{"compound": "V5MnFe6", "space_group": "Cmmm", "method": "r²SCAN", "volume of the unit cell [Å³]": 301.0, "number of formula units Z": 2, "volume per atom [Å³]": 12.54}
{"compound": "Sc5Ge3", "space_group": "P6_3/mcm", "method": "GGA-PBEsol", "unit cell volume (16 atoms) [Å³]": 312.6}